Calculated properties

formula & symmetry & system & method & result \\
\hline
La$_3$Pd$_2$ZnIn$_3$ & P$\bar{6}$2m & (10$\bar{1}$0) face, La-terminated, with Pd beneath & DFT (r2SCAN) & outer atoms move out from slab middle (La) -0.22 Å \\
Pd$_8$InGa$_2$ & C2/m & - & DFT (r2SCAN) & interband ε2 (3 eV) 9.6; interband ε2 (5 eV) 5.8 \\
Na$_3$Cr$_3$NbS$_8$ & R$\bar{3}$m & - & DFT (r2SCAN) & magnetisation 0.33 T; spin polarisation at Fermi level -100 % \\
Sc3Ni2Ga & P4/mmm & - & r2SCAN+rVV10 & density of states within about 0.4 eV of the Fermi level 0.612 states/eV per atom \\
Hf2V3Pt & R-3m & Pd substituting for Pt, 1 in 4 & vdW-DF2 & density of states within about 0.4 eV of the Fermi level 0.979 states/eV per atom \\
NaSr2AcSe4 & P2/m & - & DFT (r2SCAN) & calculated band gap 2.05 eV \\
ScPt2Ge & Cmcm & - & DFT (r2SCAN) & colour CIELAB (L*) 76; colour CIELAB (a*) 0.00; colour CIELAB (b*) -1; colour CIELAB (C*) 1 \\
Ba2PtO3 & Immm & (110) surface, ending in Ba2PtO2 over O, from the bulk band edges & DFT (r2SCAN) & surface electron affinity 2.79 eV \\